Calculated properties

Ti5As3 [P63/mcm] | SOGGA | average volume per atom 15.3 Å³/atom
Li4GaRh3O8 [R-3m, #166] | r2SCAN shifted to the HSE06 gap | ordinary refractive index at 589 nm 2.41 | c-axis refractive index at 589 nm 2.16